Compound; Space group; Functional; Cell volume (Z = 1) [Å³]
SnAg3Au3In5; P3m1, #156; DFT-HSE06; 275.2